compound, space group, method, "normalized volume derivative of the magnetic moment, (V/M)(dM/dV)", bulk modulus of elasticity [GPa]
MnRh, Pm-3m, r2SCAN, 0.50, 174
tetragonal CuMnCaC, "P4/nmm, #129", r2SCAN, 0.65, 87.9
tetragonal Al6MnTi, "P4/mmm, #123", r2SCAN, 2.10, 109
tetragonal PdNiCo2N, "P4/mmm, #123", r2SCAN, 0.52, 213